Within r2SCAN+rVV10, the (001) surface of Zn2TeSe (P-4m2) (ending in half a plane of Zn over Te, from the bulk band edges) is found to have a surface electron affinity of 3.74 eV.
Within r2SCAN+rVV10, the (001) surface of FeZn2 (Cmcm) (6.3 Å film) is found to have a density of states within about 0.2 eV of the Fermi level of 0.559 states/eV per atom and a largest spin moment on one atom of 2.995 μB.